| crystal | symmetry | system | theory | remark | result |
|---|---|---|---|---|---|
| CaCu2In5 | Immm, orthorhombic | - | DFT-r2SCAN | - | interband part of Im ε(ω) at a photon energy of 0.5 eV 46; interband part of Im ε(ω) at a photon energy of 0.75 eV 52; interband part of Im ε(ω) at a photon energy of 1 eV 49; interband part of Im ε(ω) at a photon energy of 1.25 eV 55; interband part of Im ε(ω) at a photon energy of 1.5 eV 50; interband part of Im ε(ω) at a photon energy of 2 eV 29 |
| Co7Ga | Fm-3m, cubic | - | DFT-r2SCAN | - | d ln μ/d ln V of the magnetic moment μ 0.47; bulk modulus B 197 GPa |
| Ca3Cu2Br8 | C2/m, monoclinic | - | r2SCAN+rVV10 | - | electron m* (∥ b) 0.38 m0; electron effective mass along [10−1] 0.67 m0; effective electron mass at 23° to the ab-plane normal 0.79 m0 |
| ordered Cd0.5Zn0.5Se | P3m1, trigonal | Se_i, in the growth that favours it most | r2SCAN+rVV10 with HSE06 band edges | - | energy of formation for net charge +2 with the electron chemical potential at the VBM 1.26 eV; energy of formation for net charge 0 with the electron chemical potential at the VBM 1.31 eV; energy of formation for net charge -1 with the electron chemical potential at the VBM 3.51 eV; energy of formation for net charge -2 with the electron chemical potential at the VBM 5.35 eV |
| Gd2W2O9 | Cmcm | - | DFT-r2SCAN | - | 2p orbital population per O atom (occupied states) 4.8; occupied O 2p band center relative to the valence band maximum -2.56 eV |
| BaAg2Al5 | Immm, orthorhombic | - | DFT-r2SCAN | metallic, and in good metals electrons carry most of the heat | K/μ 1.60; longitudinal wave speed c_L 5.16 km s⁻¹; v_t 3.01 km s⁻¹; mean sound speed 3.34 km s⁻¹; Debye characteristic temperature 363 K; minimal lattice thermal conductivity (k_min) 0.83 W/mK |
| Pt9Sn2Sb | P4/mmm, tetragonal | - | DFT-r2SCAN | - | EFG V_zz (Sb) 1.56 ×10²¹ V/m²; (V_xx − V_yy)/V_zz at the Sb site 0.00; magnitude of e²qQ/h at the Sb site 20.5 MHz; frequency of the uppermost Sb NQR line 6.15 MHz |
| BaCaNi4Si2 | P-6m2, hexagonal | - | DFT-r2SCAN | - | absorption cross section per unit volume of a small sphere in water from 400 to 700 nm 26 μm²/μm³; absorption cross section per unit volume of a small sphere in water from 700 to 1350 nm 6.1 μm²/μm³ |
| V4Mn3Ga | Pmmm, orthorhombic | - | DFT-r2SCAN | - | 44 component of the elastic stiffness tensor in Voigt notation 61.9 GPa; 55 component of the elastic stiffness tensor in Voigt notation 89.9 GPa; 66 component of the elastic stiffness tensor in Voigt notation 95.8 GPa |
| Sc3GaN | Pm-3m, cubic | dilute C_N | DFT-r2SCAN | - | ΔH_sol at saturation 0.01 eV; volume difference relative to the pure host 5.4 Å³ per solute atom |
| Mg6TiO8 | Cmcm, orthorhombic | - | DFT-r2SCAN | - | bulk modulus B 152 GPa |
| MgZrO3 | R3c | at 300 K | DFT-r2SCAN | - | κ_L along a in a single 100 nm grain 6.2 W/mK; intragranular κ_lat along the b axis (grain size 100 nm) 6.2 W/mK; lattice thermal conductivity along the c axis within a single 100 nm grain 6.7 W/mK |
| AlPS3Se | P1, triclinic | +1.6% biaxial strain in the (001) plane | PET-OMat-S+D3(BJ) (machine-learned potential) | - | strain energy per atom 0.566 meV atom⁻¹; mean biaxial stress (tension positive) 0.249 GPa |
| Cr(SO4)2 | P1 | - | r2SCAN+U | - | distance between the nearest sulfur and oxygen atoms 1.42 Å; distance between the nearest chromium and oxygen atoms 1.84 Å |
| Tl3La2AcTe6 | C2/m, monoclinic | - | r2SCAN+rVV10 | - | energy above hull (E_hull) 10 meV atom⁻¹; cohesion energy 4.19 eV atom⁻¹; density 6.83 g/cm^3; formation energy E_f calculated with spin–orbit coupling (SOC) -1.283 eV atom⁻¹ |
| Ni2ScSbO6 | R3, rhombohedral | at 600 K | r2SCAN+U | - | upper cut-off frequency enclosing 50% of the integrated spectral thermal conductivity κ(ω) 75 cm⁻¹; upper cut-off frequency enclosing 90% of the integrated spectral thermal conductivity κ(ω) 163 cm⁻¹ |
| Fe3NiAl4 | P2/m, monoclinic | - | DFT-r2SCAN | - | formation enthalpy -0.33 eV atom⁻¹ |
| Cu5Te6 | C2/m, monoclinic | - | DFT-r2SCAN | - | interband part of Im ε(ω) at a photon energy of 3 eV 5.4; interband part of Im ε(ω) at a photon energy of 5 eV 5.9 |
| CsCl-type strontium monotelluride | - | - | DFT-r2SCAN | without LO-TO splitting | top zone-centre optical mode 75 cm⁻¹ |
| LuHSe | P-6m2 | - | r2SCAN shifted to the HSE06 gap | - | ordinary refractive index at 589 nm 2.98; real part of the refractive index for E ∥ c at 589 nm 2.99 |
| Ag3SF | C2/m, monoclinic | - | DFT-r2SCAN | - | K/μ 4.53; longitudinal wave speed c_L 2.81 km s⁻¹; v_t 1.16 km s⁻¹; mean sound speed 1.31 km s⁻¹; Debye characteristic temperature 151 K; minimal lattice thermal conductivity (k_min) 0.43 W/mK |
| Ag9In2Bi | P4/mmm, tetragonal | - | DFT-r2SCAN | - | 4d orbital population per Ag atom (occupied states) 9.8; band center ε_4d − E_F of occupied Ag states -5.02 eV; 5s orbital population per In atom (occupied states) 1.4; band center ε_5s − E_F of occupied In states -5.94 eV; 5p orbital population per In atom (occupied states) 2.5; band center ε_5p − E_F of occupied In states -3.36 eV |
| Ca3La2Ru2 | C2/m | - | DFT-r2SCAN | - | bulk modulus B 31 GPa |
| PdPt2As2 | R-3m, rhombohedral | on the lattice of PdPt2Sb2 | DFT-HSE06 | - | minimum optical phonon frequency ω_min at the Γ point (imaginary modes negative) -62.75 cm⁻¹ |